Crystal; Space group; Theory; Result
orthorhombic In2Ga2SbP3; Fmm2, orthorhombic; PET-MAD-S 1.6 (machine-learned potential); "cell volume V 795.6 Å³; number of atoms in the cell 32"
hexagonal ScMoN2; P6_3/mmc, hexagonal; r2SCAN; unit-cell volume (Z = 4) 168.2 Å³
hexagonal ScTaN2; P6_3/mmc, hexagonal; r2SCAN; "volume of the conventional unit cell (Z = 2) 85.68 Å³; volume per atom 10.71 Å³"
monoclinic Ba2GeBi2; C2/m, monoclinic; PET-OMat-S+D3(BJ) (machine-learned potential); "unit cell volume 729.1 Å³; number of atoms in the cell 20; volume per atom 36.45 Å³"
wurtzite GaN; P63mc; MS2; "unit cell volume 47.32 Å³; number of atoms in the cell 4; volume per atom 11.83 Å³"
Mn2Co2PtSb2; P-4m2; r2SCAN; unit cell volume (7 atoms) 114.4 Å³
orthorhombic IrPdSi2; Pmc2_1, orthorhombic; PBE; unit-cell volume (8 atoms) 118.2 Å³
δ′-niobium mononitride; -; PBEsol; "conventional cell volume 41.69 Å³; number of atoms in the cell 4"